When Nb2N in Pnnm is calculated with r²SCAN, the mean Bader basin volume (Nb) is 15.2 Å³ and the mean Bader basin volume (N) is 9.9 Å³.
When ZnGaAlTe3Se in P1 is calculated with r2SCAN+rVV10, the mean Bader basin volume (Zn) is 16.4 Å³, the mean Bader basin volume (Ga) is 17.1 Å³, the mean Bader basin volume (Al) is 7.9 Å³, the mean Bader basin volume (Te) is 41.4 Å³ and the mean Bader basin volume (Se) is 34.9 Å³.
We ran r2SCAN+U on Mn<sub>3</sub>(BO<sub>3</sub>)<sub>2</sub> in Pnnm and found that its mean Bader basin volume (Mn) is 10.4 Å³, its mean Bader basin volume (B) is 1.4 Å³ and its mean Bader basin volume (O) is 13.6 Å³.
When TiTaRhAu in P4mm is calculated with r²SCAN, the mean Bader basin volume (Ti) is 10.4 Å³, the mean Bader basin volume (Ta) is 16.7 Å³, the mean Bader basin volume (Rh) is 17.5 Å³ and the mean Bader basin volume (Au) is 20.6 Å³.
We ran r²SCAN on Li3PrP2 in P-3m1 and found that its mean Bader basin volume (Li) is 3.5 Å³, its mean Bader basin volume (Pr) is 20.9 Å³ and its mean Bader basin volume (P) is 36.5 Å³.
We ran r2SCAN+U+rVV10 on AlCrO2Cl2 in Pmm2 and found that its mean Bader basin volume (Al) is 3.5 Å³, its mean Bader basin volume (Cr) is 8.1 Å³, its mean Bader basin volume (O) is 12.4 Å³ and its mean Bader basin volume (Cl) is 27.6 Å³.
When Pd4Pt3Ga in C2/m is calculated with r²SCAN, the mean Bader basin volume (Pd) is 14.6 Å³, the mean Bader basin volume (Pt) is 17.0 Å³ and the mean Bader basin volume (Ga) is 10.3 Å³.
We ran r²SCAN on Hf2PdCu3Al2 in P3m1 and found that its mean Bader basin volume (Hf) is 14.2 Å³, its mean Bader basin volume (Pd) is 23.2 Å³, its mean Bader basin volume (Cu) is 17.7 Å³ and its mean Bader basin volume (Al) is 9.6 Å³.
We ran r2SCAN+rVV10 on Tl<sub>2</sub>MnGeSe<sub>4</sub> in I-42m and found that its mean Bader basin volume (Tl) is 27.1 Å³, its mean Bader basin volume (Mn) is 15.0 Å³, its mean Bader basin volume (Ge) is 15.3 Å³ and its mean Bader basin volume (Se) is 31.4 Å³.
We ran r²SCAN on Zr<sub>4</sub>Ti<sub>2</sub>In<sub>3</sub>C<sub>3</sub> in C2/c and found that its mean Bader basin volume (Zr) is 14.3 Å³, its mean Bader basin volume (Ti) is 10.8 Å³, its mean Bader basin volume (In) is 28.1 Å³ and its mean Bader basin volume (C) is 14.6 Å³.
When Ca<sub>2</sub>Ir<sub>4</sub>GaSi<sub>3</sub> in P-4m2 is calculated with r²SCAN, the mean Bader basin volume (Ca) is 12.5 Å³, the mean Bader basin volume (Ir) is 24.4 Å³, the mean Bader basin volume (Ga) is 12.8 Å³ and the mean Bader basin volume (Si) is 11.4 Å³.
When Hf<sub>3</sub>Ni<sub>2</sub>Zn<sub>9</sub> in Immm is calculated with r²SCAN, the mean Bader basin volume (Hf) is 15.0 Å³, the mean Bader basin volume (Ni) is 13.9 Å³ and the mean Bader basin volume (Zn) is 15.1 Å³.
When Ti<sub>2</sub>Se in C2/m is calculated with r²SCAN, the mean Bader basin volume (Ti) is 14.2 Å³ and the mean Bader basin volume (Se) is 26.6 Å³.
We ran r²SCAN on SnOF<sub>2</sub> in P2<sub>1</sub> and found that its mean Bader basin volume (Sn) is 9.9 Å³, its mean Bader basin volume (O) is 14.1 Å³ and its mean Bader basin volume (F) is 13.1 Å³.
When KLi<sub>4</sub>Ag<sub>3</sub>F<sub>12</sub> in Im-3 is calculated with r²SCAN, the mean Bader basin volume (K) is 16.0 Å³, the mean Bader basin volume (Li) is 2.9 Å³, the mean Bader basin volume (Ag) is 14.3 Å³ and the mean Bader basin volume (F) is 12.8 Å³.
We ran r²SCAN on Sc<sub>2</sub>FeCuC in P4/mmm and found that its mean Bader basin volume (Sc) is 11.0 Å³, its mean Bader basin volume (Fe) is 15.9 Å³, its mean Bader basin volume (Cu) is 23.9 Å³ and its mean Bader basin volume (C) is 13.2 Å³.